Calculated properties

Pm6US12 (R-3) | r2SCAN+rVV10 | unit cell volume (hexagonal axes): 1458 Å³ | number of formula units Z: 3 | volume per atom: 25.58 Å³
Ta4NbRe3 (Pmmm) | r2SCAN | conventional cell volume: 132.4 Å³ | number of atoms in the cell: 8 | volume per atom: 16.55 Å³
Ag10GaAl5F28 (P-1) | r2SCAN+rVV10 | unit-cell volume: 542.5 Å³ | number of formula units Z: 1 | volume per atom: 12.33 Å³
wolfram | r2SCAN | unit cell volume (2 atoms): 31.82 Å³
Cu2Al2SeS3 (C2) | HSE06 | unit cell volume: 311.0 Å³ | number of formula units Z: 2
MgCo2O3 (Immm) | r2SCAN+U | cell volume: 114.5 Å³ | number of atoms in the cell: 12
Ga3AlSb4 (P3m1) | RPBE | volume of the unit cell: 252.0 Å³ | number of atoms in the cell: 8
MnCo2Ga2 (P-3m1) | r2SCAN | volume of the unit cell (Z = 1): 68.90 Å³
caesium lead chloride (Pnma) | PW91 | volume of the unit cell: 696.4 Å³ | number of formula units Z: 4 | volume per atom: 34.82 Å³
ZnCr2Se4 (Fd-3m) | PBEsol | unit cell volume (Z = 8): 1123 Å³
In8Al2P8BiSb (Pm) | PBEsol | unit-cell volume (20 atoms): 526.5 Å³ | volume per atom: 26.33 Å³
CeHI2 (R3m) | r2SCAN+D3(BJ) | cell volume V (hexagonal axes, 12 atoms): 350.1 Å³
zirconium(IV) molybdate (P-31c) | r2SCAN+rVV10 | unit cell volume (66 atoms): 1010 Å³ | volume per atom: 15.31 Å³
CuAl3 (C2/m) | PBEsol | volume of the conventional unit cell (Z = 2): 117.9 Å³ | volume per atom: 14.74 Å³
ordered Ga0.6Al0.4Sb0.4As0.6 (R3m) | LDA | cell volume (hexagonal axes): 739.4 Å³ | number of atoms in the cell: 30
Mn4BBi2 (I4/mcm) | r2SCAN | volume of the unit cell: 489.2 Å³ | number of formula units Z: 4